Within r2SCAN+rVV10, the Ru(10-11)/LiCl(100) interface is found to have a minimum interfacial distance of 2.67 Å and an interfacial dipole of 1.25 eV.
Within r2SCAN+rVV10, the TaB₂(10-12)/CdGeAs₂(101) interface is found to have a minimum interfacial distance of 2.33 Å and an interfacial dipole of -0.45 eV.